compound	space group	functional	remark	result
Pt₂YCa	#225	r²SCAN	-	cell volume V 333.0 Å³; number of formula units Z 4
Cu₂AsCl	#156	MACE-MPA-0 (machine-learned potential)	-	cell volume V 70.65 Å³; number of formula units Z 1
S	#154	LDA	doubtful: it relaxed to a cell whose proportions differ from the given one's by over 8%	cell volume V (3 atoms) 63.32 Å³
Fe2Se3O12	P21/c	HSE06	not the ground state	cell volume V 937.3 Å³; number of atoms in the cell 68